compound & space group & system & method & result \\
\hline
SrHg2O2Cl2 & P21/c, #14 & mercury-site vacancy, 4e site (0.4, 0.67, 0.37) & r2SCAN with HSE06 band edges & zero phonon line (electron capture at charge -1) 1.18 eV; relaxation energy (electron capture at charge -1) 0.75 eV; mean phonon energy (electron capture at charge -1) 28 meV; lower bound on the Huang Rhys factor (electron capture at charge -1) 26.6; classical barrier to nonradiative capture (electron capture at charge -1) 0.06 eV \\
magnesium niobium oxide MgNb2O6 & Pbcn, #60 & niobium on the magnesium site & DD-RSH-CAM & zero phonon line (hole capture at charge +2) 4.02 eV; relaxation energy (hole capture at charge +2) 0.97 eV; mean phonon energy (hole capture at charge +2) 94 meV; lower bound on the Huang Rhys factor (hole capture at charge +2) 10.4; classical barrier to nonradiative capture (hole capture at charge +2) 2.39 eV; emission peak if radiative (hole capture at charge +2) 3.05 eV \\